Calculated properties

Formula, Symmetry, System, Theory, Result
LiLa4CuO8, Cmmm, "(131) surface, ending in half a plane of O over 2 La", r2SCAN, tensile surface stress averaged over directions -0.4 N/m
Mo2 S1 Se2 Te1, "R3m, rhombohedral", +1.2% equibiaxial strain in (0001), MACE-MPA-0+D3(BJ) (machine-learned potential), lowest optical phonon at the zone centre (negative if imaginary) 23.65 cm⁻¹
ZnMoO4, P21/c, -, r2SCAN, lattice constant a 6.011 Å; lattice constant b 10.24 Å; mean distance to the nearest neighbour 1.785 Å; β of the conventional cell 120.4 °; shortest distance from Mo to its first shell of neighbours 1.760 Å; longest distance from Mo to its first shell of neighbours 1.761 Å
Am4 La1 N5, "I4/m, tetragonal", -, r2SCAN, states at Fermi level with spin-orbit coupling 0.98 per eV per atom
Co4 S8 Sn1, "F-43m, cubic", for T = 600 K, r2SCAN, frequency below which heat is carried in 100 nm grains (50%) 70 cm-1; frequency below which heat is carried in 100 nm grains (90%) 172 cm-1
Sn1 Ti2, "P63/mmc, hexagonal", for T = 300 K, r2SCAN, cubic forces at classical thermal displacements percent of harmonic 14; four phonon percent of heat carrying phonons scattering 7; tunnelling percent of conductivity 1
Pd1 Rh2, "P-3m1, trigonal", "(0001) slab, 19.8 Å thick", PBEsol, surface energy 2.64 J/m2
Ca1 Cl8 Na2 Pu1, "P2/m, monoclinic", -, HSE06, calculated least direct gap 1.99 eV